Calculated properties

formula, space group, method, energy above hull [meV/atom], cohesive energy [eV/atom], states at Fermi level [per eV per atom], unenhanced Sommerfeld coefficient [mJ/(mol K²)], density [g/cm³], formation energy with spin-orbit coupling [eV/atom]
BaPt2Sn, Pmmn, r2SCAN meta-GGA, 46, 4.99, 0.42, 3.92, 10.34, -0.779